Simulation summary

- Cu2ZnSiS4 (Pmn21): BLYP volume of the conventional unit cell (Z = 2) 312.5 Å³
- L10 CoPt (P4/mmm): SevenNet-0 (machine-learned potential) volume of the conventional unit cell (2 atoms) 27.16 Å³
- BaPbZr2O6 (Pmm2): DFT (PBEsol) volume of the conventional unit cell 145.6 Å³, number of formula units Z 1
- Ag1 Au1 Br3 Cl3 Cs2 (#42): MACE-MPA-0 (machine-learned potential) volume of the conventional unit cell 1381 Å³, number of formula units Z 4, volume per atom 34.52 Å³
- Ga1 Li1 S1 Se1 (#24): r²SCANh volume of the conventional unit cell (Z = 4) 343.5 Å³
- Cr1 F6 K1 Tl2 (#225): r²SCAN+U volume of the conventional unit cell 682.0 Å³, number of formula units Z 4
- Ir4Mg3In5 (P-43m): OFR2 volume of the conventional unit cell 245.3 Å³, number of atoms in the cell 12
- Rb2TiBrCl5 (I4mm): HSE06 hybrid DFT volume of the conventional unit cell 539.2 Å³, number of atoms in the cell 18